| Crystal | Symmetry | System | Theory | Remark | Result |
|---|---|---|---|---|---|
| Sr6Cu(CN2)2N3 | P21/c | electrons | r2SCAN+SOC | - | Seebeck coefficient at 300 K (doping 1e+18 per cm³) -532 μV/K; Seebeck coefficient at 300 K (doping 1e+19 per cm³) -338 μV/K; Seebeck coefficient at 300 K (doping 1e+20 per cm³) -167 μV/K; Seebeck coefficient at 300 K (doping 1e+21 per cm³) -49 μV/K |
| AuCaSb | P6_3mc | p-type conduction | r2SCAN+SOC | The undoped crystal's own electrons and holes change the coefficient by 10 μV/K or more up to 10²⁰ per cm³ at 300 K, up to 10²⁰ at 600 K and up to 10²⁰ at 900 K, and the second set's often at heavier doping and lower temperature too. Those values, of which some even have their sign reversed, hang on the overlap, and on giving electrons and holes the same relaxation time. r2SCAN can close a real gap | Seebeck coefficient at 300 K (doping 1e+18 per cm³) 13 μV/K; Seebeck coefficient at 300 K (doping 1e+19 per cm³) 17 μV/K; Seebeck coefficient at 300 K (doping 1e+20 per cm³) 6 μV/K |
| Cs2TiF6 | Fm-3m | holes | r2SCAN+SOC | The holes are so heavy that they may hop rather than move in bands, which the calculation assumes | Seebeck coefficient at 300 K (doping 1e+18 per cm³) 884 μV/K; Seebeck coefficient at 300 K (doping 1e+19 per cm³) 686 μV/K; Seebeck coefficient at 300 K (doping 1e+20 per cm³) 487 μV/K; Seebeck coefficient at 300 K (doping 1e+21 per cm³) 288 μV/K |
| Al3GaP4 | P-43m | p-type conduction | HSE06+SOC | - | Seebeck coefficient at 300 K (doping 1e+18 per cm³) 570 μV/K; Seebeck coefficient at 300 K (doping 1e+19 per cm³) 374 μV/K; Seebeck coefficient at 300 K (doping 1e+20 per cm³) 192 μV/K; Seebeck coefficient at 300 K (doping 1e+21 per cm³) 58 μV/K |
| NaBrO2·3H2O | P-1 | p-type conduction | HSE06+SOC | The holes are so heavy that they may hop rather than move in bands, which the calculation assumes | Seebeck coefficient at 300 K (doping 1e+18 per cm³) 680 μV/K; Seebeck coefficient at 300 K (doping 1e+19 per cm³) 482 μV/K; Seebeck coefficient at 300 K (doping 1e+20 per cm³) 285 μV/K; Seebeck coefficient at 300 K (doping 1e+21 per cm³) 102 μV/K |
| AlSr2BaO4F | I4/mcm | mobile electrons | HSE06+SOC | - | Seebeck coefficient at 300 K (doping 1e+18 per cm³) -422 μV/K; Seebeck coefficient at 300 K (doping 1e+19 per cm³) -244 μV/K; Seebeck coefficient at 300 K (doping 1e+20 per cm³) -139 μV/K; Seebeck coefficient at 300 K (doping 1e+21 per cm³) -53 μV/K |
| IrAl3 | P63/mmc | holes | r2SCAN+SOC | The undoped crystal's own electrons and holes change the coefficient by 10 μV/K or more up to 10²¹ per cm³ at 300 K, up to 10²¹ at 600 K and up to 10²¹ at 900 K, and the second set's often at heavier doping and lower temperature too. Those values, of which some even have their sign reversed, hang on the overlap, and on giving electrons and holes the same relaxation time. HSE06 gives these bands no gap | Seebeck coefficient at 300 K (doping 1e+18 per cm³) -4 μV/K; Seebeck coefficient at 300 K (doping 1e+19 per cm³) -4 μV/K; Seebeck coefficient at 300 K (doping 1e+20 per cm³) -4 μV/K; Seebeck coefficient at 300 K (doping 1e+21 per cm³) -4 μV/K |
| stannum indium sulfide | R3m | p-type conduction | HSE06+SOC | - | Seebeck coefficient at 300 K (doping 1e+18 per cm³) 744 μV/K; Seebeck coefficient at 300 K (doping 1e+19 per cm³) 546 μV/K; Seebeck coefficient at 300 K (doping 1e+20 per cm³) 347 μV/K; Seebeck coefficient at 300 K (doping 1e+21 per cm³) 147 μV/K |
| Hg3SiS2F6 | P-3m1 | mobile electrons | HSE06+SOC | - | Seebeck coefficient at 300 K (doping 1e+18 per cm³) -450 μV/K; Seebeck coefficient at 300 K (doping 1e+19 per cm³) -255 μV/K; Seebeck coefficient at 300 K (doping 1e+20 per cm³) -92 μV/K; Seebeck coefficient at 300 K (doping 1e+21 per cm³) -20 μV/K |
| CuGeON | Pmc21 | electrons | HSE06+SOC | - | Seebeck coefficient at 300 K (doping 1e+18 per cm³) -407 μV/K; Seebeck coefficient at 300 K (doping 1e+19 per cm³) -216 μV/K; Seebeck coefficient at 300 K (doping 1e+20 per cm³) -70 μV/K; Seebeck coefficient at 300 K (doping 1e+21 per cm³) -38 μV/K |
| CdHgS2 | Pna2_1 | p-type conduction | r2SCAN+SOC | The undoped crystal's own electrons and holes change the coefficient by 10 μV/K or more up to 10¹⁹ per cm³ at 900 K, and the second set's often at heavier doping and lower temperature too. Those values hang on the gap, and on giving electrons and holes the same relaxation time. r2SCAN usually makes a gap too narrow. HSE06 gives these bands a gap of 1.33 eV | Seebeck coefficient at 300 K (doping 1e+18 per cm³) 556 μV/K; Seebeck coefficient at 300 K (doping 1e+19 per cm³) 361 μV/K; Seebeck coefficient at 300 K (doping 1e+20 per cm³) 181 μV/K; Seebeck coefficient at 300 K (doping 1e+21 per cm³) 61 μV/K |
| Si7C | P-43m | mobile electrons | HSE06+SOC | - | Seebeck coefficient at 300 K (doping 1e+18 per cm³) -288 μV/K; Seebeck coefficient at 300 K (doping 1e+19 per cm³) -125 μV/K; Seebeck coefficient at 300 K (doping 1e+20 per cm³) -36 μV/K |